crystal; space group; system; method; remark; result
Sc3PtAuIn3; P-6; -; DFT-r2SCAN; -; "Fermi-level DOS projected onto Sc 3d orbitals (per eV per Sc atom) 0.75; Fermi-level DOS projected onto Pt 5d orbitals (per eV per Pt atom) 0.14; Fermi-level DOS projected onto Au 5d orbitals (per eV per Au atom) 0.067; Fermi-level DOS projected onto In 5s orbitals (per eV per In atom) 0.047; Fermi-level DOS projected onto In 5p orbitals (per eV per In atom) 0.35"
Li2TaNbO6; P4mm, #99; vacancy on the oxygen sublattice, site 1a at 0 0 0.71, in the growth that favours it most; r2SCAN with HSE06 band edges; "further charges may be stable; The perfect crystal gains by a distortion that a defect or a carrier set off in another calculation, so it is probably unstable at 0 K, and these numbers are for the undistorted form"; "energy of formation for net charge +2 with the electron chemical potential at the VBM -5.55 eV; energy of formation for net charge +1 with the electron chemical potential at the VBM -2.05 eV; energy of formation for net charge 0 with the electron chemical potential at the VBM 1.49 eV"